AlN (P42/mnm), +3% uniaxial strain along [110]
functional: HSE06+BSE
n at 589 nm including e–h interaction: 2.187
measured: unstrained AlN (wurtzite, P63mc): refractive index = 2.15 (300 K, infrared)

a-ZnO-SnO2 (molar ratio 51:49)
functional: r2SCAN+rVV10
remark: a learned potential made the glass
specific heat capacity in the harmonic approximation at 100 K: 0.186 J g⁻¹ K⁻¹
specific heat capacity in the harmonic approximation at 150 K: 0.271 J g⁻¹ K⁻¹
specific heat capacity in the harmonic approximation at 200 K: 0.336 J g⁻¹ K⁻¹
specific heat capacity in the harmonic approximation at 250 K: 0.383 J g⁻¹ K⁻¹
specific heat capacity in the harmonic approximation at 300 K: 0.418 J g⁻¹ K⁻¹
specific heat capacity in the harmonic approximation at 400 K: 0.462 J g⁻¹ K⁻¹

rhombohedral SbTeO3I (R32, #155)
functional: r2SCAN
net magnetization: 0.0 μ_B/atom

HgZn3S4 (P-43m), electrons
functional: HSE06 with spin–orbit coupling
S (600 K, doping 1e+18 cm⁻³): -364 μV K⁻¹
S (600 K, doping 1e+19 cm⁻³): -178 μV K⁻¹
S (600 K, doping 1e+20 cm⁻³): -56 μV K⁻¹